Calculated properties

tetragonal HfSiS (P4/nmm) / PBEsol / ρel-ph (T = 300 K, lowest-resistivity direction): 11.45 μΩ-cm / ratio of the resistivity along the least conductive direction to that along the most conductive: 5.60 / resistivity due to phonon scattering at 77 K, calculated with Ziman's formula: 1.49 μΩ-cm / temperature coefficient of the phonon-limited resistivity at room temperature: 0.411 % per K / τ_Drude(300 K): 31.1 fs / plasma frequency (PBEsol): 3.16 eV
rhombohedral zirconium carbosulfide (Zr2CS) (R-3m) / PBEsol / ρel-ph (T = 300 K, lowest-resistivity direction): 21.58 μΩ-cm / ratio of the resistivity along the least conductive direction to that along the most conductive: 4.89 / resistivity due to phonon scattering at 77 K, calculated with Ziman's formula: 3.02 μΩ-cm / temperature coefficient of the phonon-limited resistivity at room temperature: 0.409 % per K / τ_Drude(300 K): 11.7 fs / plasma frequency (PBEsol): 3.78 eV